Calculated properties

Q: What does WC give for MgIn2SiO6 [R-3, no. 148]?
A: The unit cell volume (hexagonal axes, 30 atoms) is 310.3 Å³.

Q: What does r2SCAN give for Nb3Se4 [P63/m, no. 176]?
A: The volume of the unit cell (Z = 2) is 308.3 Å³ and the volume per atom is 22.02 Å³.

Task: estimate the HSE06 result for CdGa2GeN4 [I-42m, no. 121].
Answer: unit cell volume (Z = 2) 194.8 Å³

Q: What does PBEsol give for La2ScTl9 [P-3m1]?
A: The unit cell volume (Z = 1) is 317.4 Å³ and the volume per atom is 26.45 Å³.

Q: What does r2SCAN give for Al3GaSb4 [P-43m, no. 215]?
A: The volume of the conventional unit cell is 235.2 Å³ and the number of formula units Z is 1.

Q: What does optB88-vdW give for LiHg2TlSe2S2 [C2, no. 5]?
A: The conventional cell volume (Z = 2) is 441.4 Å³.

Q: What does r2SCAN give for ordered Rb0.2K0.8H [C2/m, no. 12]?
A: The unit cell volume is 470.4 Å³, the number of atoms in the cell is 20 and the volume per atom is 23.52 Å³.

Task: estimate the r2SCAN result for Sn2GeSi9 [P3m1].
Answer: conventional cell volume (Z = 1) 270.0 Å³ and volume per atom 22.50 Å³

Q: What does LDA give for NiAlF5 [Immm, no. 71]?
A: The unit-cell volume is 150.9 Å³ and the number of formula units Z is 2.

Q: What does r2SCAN give for YPd2P2 [I4/mmm, no. 139]?
A: The unit cell volume (10 atoms) is 164.5 Å³.

Q: What does SevenNet-0 (machine-learned potential) give for V3Ta2NbC6 [P4mm]?
A: The volume of the conventional unit cell is 122.9 Å³ and the number of atoms in the cell is 12.

Q: What does r2SCAN give for HfZr2Sn4Sb2 [C2]?
A: The cell volume V is 407.2 Å³ and the number of formula units Z is 2.

Q: What does PBEsol give for ordered Ba0.5Ca1.5Ni3Cu [R3m, no. 160]?
A: The unit cell volume (hexagonal axes) is 564.1 Å³ and the number of atoms in the cell is 36.

Q: What does r2SCAN give for KPrPdO3 [C2/m]?
A: The unit cell volume is 379.0 Å³, the number of formula units Z is 4 and the volume per atom is 15.79 Å³.

Q: What does r2SCAN+rVV10 give for K2LiAsS4 [Fddd, no. 70]?
A: The unit cell volume is 1684 Å³ and the number of atoms in the cell is 64.

Task: estimate the r2SCAN+rVV10 result for Bi2SbSe5 [C2/m, no. 12].
Answer: cell volume V 960.0 Å³ and number of formula units Z 4